| formula | symmetry | theory | unit cell volume [Å³] | number of atoms in the cell |
|---|---|---|---|---|
| SmRbGeSe4 | P2_12_12_1 | HSE06+D3 | 795.8 | 28 |